Calculated properties

Sr2OTe in P4/nmm, no. 129; SCAN; hole effective mass (harmonic mean over directions) 0.714 mₑ
CeSn3O8 in Pm-3m, no. 221; optPBE-vdW (remark: doubtful: the gap is so narrow that the bands may be inverted); hole effective mass (harmonic mean over directions) 1.696 mₑ
KNaZn2Sb2 in P-3m1, no. 164; WC; hole effective mass (harmonic mean over directions) 0.099 mₑ
C8H6N2S6 in P21/c, at 1.5 GPa; r²SCAN+D3(BJ); hole effective mass (harmonic mean over directions) 0.928 mₑ
Pt2Ge2TeSe in P2_1, no. 4, 4 + 4 superlattice; r2SCAN (remark: doubtful); hole effective mass (harmonic mean over directions) 0.256 mₑ
Pb2CdSe3 in P-3m1, no. 164; LDA; hole effective mass (harmonic mean over directions) 0.304 mₑ
Os2As2TeSe in P-1; PBEsol; hole effective mass (harmonic mean over directions) 0.577 mₑ
ZnGa6SnN8 in P-42m, no. 111; r2SCAN (remark: doubtful); hole effective mass (harmonic mean over directions) 0.361 mₑ
PbAl2O4 in P21/m; PBEsol; hole effective mass (harmonic mean over directions) 0.678 mₑ
SiC3O8 in C2, no. 5; PBEsol (remark: doubtful); hole effective mass (harmonic mean over directions) 2.782 mₑ
BeHg3S4 in P-43m, no. 215, +2.4% biaxial strain in the (001) plane, other dimensions held; r2SCAN (remark: doubtful); hole effective mass (harmonic mean over directions) 0.922 mₑ
ScPb2NbO6 in Amm2, no. 38; PBEsol; hole effective mass (harmonic mean over directions) 0.569 mₑ; VRH shear modulus G 49.16 GPa; Hill Young's modulus EH 128.2 GPa; polycrystalline Poisson's ratio ν (Hill average) 0.304; polycrystalline P-wave velocity 4.718 km s⁻¹